| crystal | symmetry | functional | result |
|---|---|---|---|
| La4GeZrO10 | Amm2 | MACE-MPA-0 (machine-learned potential) | unit cell volume (32 atoms) 552.5 Å³ |
| RbBiS<sub>2</sub> | #166 | PET-OMAD-S (machine-learned potential) | unit cell volume (hexagonal axes, Z = 3) 335.8 Å³ |